DFT results

Bi2TaO5 in P2_1/c, #14 | r²SCAN+rVV10 | crystallographic density D_x 9.34 g/cm3 | energy above the convex hull of competing phases 118 meV atom⁻¹ | cohesive energy 5.49 eV atom⁻¹
a-Si0.93Ti0.07Ox | r²SCAN+rVV10 (remark: a learned potential made the glass; the cells have voids) | mass density ρ_m 2.23 g/cm3
MoAs2Te2 in R-3m | r²SCAN+rVV10 | crystallographic density D_x 6.48 g/cm3 | energy above the convex hull of competing phases 10 meV atom⁻¹ | cohesive energy 3.58 eV atom⁻¹
BaCuGe in P6_3/mmc, #194 | PBEsol | crystallographic density D_x 6.05 g/cm3 | energy above the convex hull of competing phases 76 meV atom⁻¹ | density of states at the Fermi level 0.77 per eV per atom